Calculated properties

cadmium sulfide (CdS) in R3m, no. 160 / DFT-PBEsol / lowest ω_opt(Γ) (< 0 if imaginary): 33.96 cm⁻¹
Zn5S3Te2 in Imm2, no. 44 / Stillinger-Weber (force field) / lowest ω_opt(Γ) (< 0 if imaginary): 69.85 cm⁻¹
BaAlSiN3 in P21, no. 4 / PET-MAD-S 1.6 (machine-learned potential) / lowest ω_opt(Γ) (< 0 if imaginary): 110.7 cm⁻¹
CsCrTe2 in R-3m, no. 166 / DFT-PBEsol / lowest ω_opt(Γ) (< 0 if imaginary): 53.69 cm⁻¹
SrCaHf2N4 in P4mm, no. 99, (001) plane strained biaxially by +1.6% / DFT-r2SCAN / lowest ω_opt(Γ) (< 0 if imaginary): -80.36 cm⁻¹ / one-third of the trace of the high-frequency dielectric tensor: 6.030 / directionally averaged long-wavelength refractive index: 2.455
Ti6BP2 in P-62m, no. 189 / DFT-HSE06 / lowest ω_opt(Γ) (< 0 if imaginary): 232.5 cm⁻¹
C14H9I in Pnma, no. 62 / r²SCAN+D3(BJ) / lowest ω_opt(Γ) (< 0 if imaginary): 19.56 cm⁻¹
HgZn2S2Te in Imm2, no. 44 / DFT-r2SCAN / lowest ω_opt(Γ) (< 0 if imaginary): 26.29 cm⁻¹ / Tr(κL)/3 at 300 K: 1.523 W m⁻¹ K⁻¹ / average lattice thermal conductivity of the isotopically pure crystal at 300 K: 1.542 W m⁻¹ K⁻¹
wolframite InTaO4 in P2/c, -0.5% biaxial strain in the (001) plane / PET-OMat-S (machine-learned potential) / lowest ω_opt(Γ) (< 0 if imaginary): 102.9 cm⁻¹
TiPtCu4 in F-43m, no. 216, +4.5% [110]/[001] shear strain / DFT-r2SCAN / lowest ω_opt(Γ) (< 0 if imaginary): 69.26 cm⁻¹
Hg3ZnTe4 in Pm, no. 6, -1.2% uniaxial deformation along [100] / DFT-PBEsol / lowest ω_opt(Γ) (< 0 if imaginary): 15.16 cm⁻¹
BaLaAuO4 in I4mm / DFT-r2SCAN / lowest ω_opt(Γ) (< 0 if imaginary): -65.56 cm⁻¹
Sc5RuAl4 in P4/mmm, no. 123 / DFT-PBEsol / lowest ω_opt(Γ) (< 0 if imaginary): 87.38 cm⁻¹ / basal-plane resistivity due to electron-phonon scattering at 300 K: 22.49 micro-ohm cm / phonon contribution to the c-axis resistivity at 300 K: 27.82 micro-ohm cm / λep: 0.179 / 300 K electron mean free path: 10.47 nm
Ga2Te3 in I41md, -1.5% biaxial strain in the (001) plane / DFT-PBEsol / lowest ω_opt(Γ) (< 0 if imaginary): 28.02 cm⁻¹
Al3N2As in I-4m2, no. 119, (001) plane strained biaxially by -1.5% / PET-OMAD-S (machine-learned potential) / lowest ω_opt(Γ) (< 0 if imaginary): 139.9 cm⁻¹
SnN in P-62m, no. 189 / DFT-PBEsol / lowest ω_opt(Γ) (< 0 if imaginary): 66.35 cm⁻¹